Calculated properties

1. intermetallic LaPdCd (No. 189): r2SCAN cell volume (Z = 3) 215.2 Å³
2. Ca3AsClBr2 (P4/mmm): HSE06 cell volume 204.2 Å³, number of atoms in the cell 7, volume per atom 29.17 Å³
3. Ge3N4 (P31c): PET-OMAD-S (machine-learned potential) cell volume (28 atoms) 348.5 Å³
4. CoAgP4 (cobalt silver phosphide) (No. 14): PBE cell volume (12 atoms) 182.7 Å³
5. intermetallic LiPd2Sn (No. 225): LDA cell volume 239.6 Å³, number of formula units Z 4
6. monoclinic Ga2O3: PBEsol cell volume (20 atoms) 211.6 Å³
7. GdBiO3 (P31m): r2SCAN cell volume 227.4 Å³, number of atoms in the cell 15, volume per atom 15.16 Å³
8. La2ScAlO6 (lanthanum scandium aluminum oxide) (No. 123): PET-OMat-S (machine-learned potential) cell volume (Z = 1) 123.2 Å³